{"compound": "tantalum diarsenide", "space_group": "I4/mmm, #139", "method": "MACE-MPA-0 (machine-learned potential)", "conventional cell volume [Å³]": 101.9, "number of formula units Z": 2}
{"compound": "BaSi2O5", "space_group": "Pnma", "method": "r²SCAN", "conventional cell volume (Z = 4) [Å³]": 483.5}
{"compound": "SiGe3S4", "space_group": "Cm, #8", "method": "HSE06+D3(BJ)", "conventional cell volume (16 atoms) [Å³]": 362.1}
{"compound": "BaGaAlSe4", "space_group": "P4/nbm, #125", "method": "SCAN+rVV10", "conventional cell volume (14 atoms) [Å³]": 401.2, "volume per atom [Å³]": 28.66}
{"compound": "MgZn2SSe2", "space_group": "Immm", "method": "HSE", "conventional cell volume [Å³]": 222.4, "number of formula units Z": 2}
{"compound": "YAgS2", "space_group": "P-3m1, #164", "method": "r2SCAN+rVV10", "conventional cell volume [Å³]": 84.92, "number of atoms in the cell": 4}
{"compound": "Ru5B2", "space_group": "P6_3/mmc, #194", "method": "r²SCAN", "conventional cell volume (14 atoms) [Å³]": 164.2}
{"compound": "TiNbO4", "space_group": "I-4m2, #119", "method": "GGA-PBE", "conventional cell volume (12 atoms) [Å³]": 151.2}
{"compound": "AgCdGaTe3", "space_group": "P1, #1", "method": "BLYP", "conventional cell volume (Z = 1) [Å³]": 216.9}
{"compound": "KY2F7", "space_group": "Cmmm, #65", "method": "MS-PBEl", "conventional cell volume (20 atoms) [Å³]": 353.1}
{"compound": "perovskite cadmium metastannate", "method": "SevenNet-0 (machine-learned potential)", "conventional cell volume [Å³]": 253.6, "number of atoms in the cell": 20}
{"compound": "B2 ZrPd", "method": "EAM (force field)", "conventional cell volume (2 atoms) [Å³]": 39.18}